First-principles data

Formula & Space group & Case & Theory & Largest span of ²⁹Si's shielding [ppm] \\
\hline
monoclinic KLiSi₁₀O₂₁ & No. 13 & element: Si & an NMR calculation (GIPAW in r²SCAN-L) & 126 \\